Computed values

| Compound | Symmetry | Functional | Remark | Result |
|---|---|---|---|---|
| NiMn7 | Pmmm | SevenNet-0 (machine-learned potential) | - | volume 11 Å³ per atom |
| C22H36CuN6O12 | P-1 | r2SCAN+rVV10 | - | electron effective mass 21.00 m₀ |
| Sc2ZrSiP2S12 | P-1 | r2SCAN+rVV10 | - | shear modulus of elasticity 15 GPa; Young's modulus of elasticity 37 GPa |
| X2-Lu2SiO5 | C2/c | DFT-r2SCAN | without LO-TO splitting | highest optical phonon frequency at Γ 1005 1/cm |
| InFe2Nb2 | P4/mbm | DFT-PBEsol | - | volume 15 Å³ per atom |
| Pb2Cs2O3 | I2_13 | HSE06 with spin-orbit coupling | - | calculated electronic band gap 1.9 eV |
| ordered Ba0.5Ca0.5Nb2O6 | P4/mmm | DFT-r2SCAN | - | mean Bader atomic volume of barium 20.6 Å³; mean Bader atomic volume of calcium 12.7 Å³; mean Bader atomic volume of niobium 8.8 Å³; mean Bader atomic volume of oxygen 14.6 Å³ |
| Cr2AsSe | P-6m2 | DFT-r2SCAN | - | abs. cross section per particle volume (small sphere in water, 400–700 nm) 15 μm²/μm³; abs. cross section per particle volume (small sphere in water, 700–1350 nm) 8.1 μm²/μm³ |